| compound | space group | functional | result |
|---|---|---|---|
| SrCuSBr | P4/nmm | OFR2 | unit cell volume 180.8 Å³; number of formula units Z 2 |
| orthorhombic C₃H₂₀N₄Se₁₀ | Fmm2 | r2SCAN+rVV10 | unit cell volume 2270 Å³; number of atoms in the cell 148 |
| tetragonal RbNa₂CrO₄ | I4̄2m | r2SCAN+U | unit cell volume 248.3 Å³; number of formula units Z 2 |
| tetragonal WGe₂ | I4/mmm | r2SCAN | unit cell volume 90.30 Å³; number of formula units Z 2 |
| monoclinic Ni₂Fe₂Co₃ | Cm | PBEsol | unit cell volume (Z = 2) 148.3 Å³ |
| orthorhombic TiIrSi | Pnma | HSE06 | unit cell volume (12 atoms) 171.5 Å³ |
| monoclinic Mg₄TeSSe₂ | P2/m | PET-OMAD-S (machine-learned potential) | unit cell volume (8 atoms) 167.4 Å³; volume per atom 20.92 Å³ |
| argyrodite Li₆PSe₅Cl | - | r2SCAN | unit cell volume (52 atoms) 1239 Å³; volume per atom 23.84 Å³ |
| orthorhombic CaPdCd₂ | Pnma | r2SCAN | unit cell volume 357.4 Å³; number of atoms in the cell 16 |
| orthorhombic Th₇UCo₄Si₁₀ | Amm2 | r2SCAN | unit cell volume 920.9 Å³; number of formula units Z 2; volume per atom 20.93 Å³ |
| tetragonal Be₂SnGeP₄ | I4̄ | HSE06 | unit cell volume 296.6 Å³; number of atoms in the cell 16 |
| Ir4YBiO12 | C2/m | HISS | unit cell volume (Z = 2) 450.0 Å³ |
| orthorhombic CuFeSeTe | Pmm2 | rev-vdW-DF2 | unit cell volume 84.19 Å³; number of atoms in the cell 4 |
| rhombohedral ScPd₆In₈ | R3̄ | r2SCAN | unit cell volume (hexagonal axes, Z = 3) 899.5 Å³ |
| tetragonal CaZn₂GeSi | I4̄m2 | r2SCAN | unit cell volume 186.5 Å³; number of atoms in the cell 10 |
| orthorhombic TiNbGe₂Si₂ | F222 | PET-OMAD-S (machine-learned potential) | unit cell volume (Z = 4) 357.9 Å³ |
| monoclinic CsRbK₄I₆ | C2/m | PET-OMat-S (machine-learned potential) | unit cell volume 1192 Å³; number of formula units Z 2 |
| Rb3AlF6 | I4/m | r2SCAN | unit cell volume 346.0 Å³; number of atoms in the cell 20; volume per atom 17.30 Å³ |
| tetragonal W₂Ge | P4/nmm | r2SCAN | unit cell volume 185.0 Å³; number of formula units Z 4 |
| cubic Zr₄Zn₂S | Fd3̄m | r2SCAN | unit cell volume 2193 Å³; number of atoms in the cell 112 |
| trigonal ZrSc₂Al₉ | P3̄m1 | r2SCAN | unit cell volume 204.3 Å³; number of atoms in the cell 12 |
| monoclinic ordered Ta₀.₅Nb₀.₅Ir₅ | C2/m | HISS | unit cell volume (24 atoms) 343.8 Å³ |
| orthorhombic BaSrTi₂O₆ | Pmm2 | PBE | unit cell volume (10 atoms) 128.1 Å³ |
| 2H-SnS₂ | P3̄m1 | HSE06+D3 | unit cell volume 70.09 Å³; number of formula units Z 1; volume per atom 23.36 Å³ |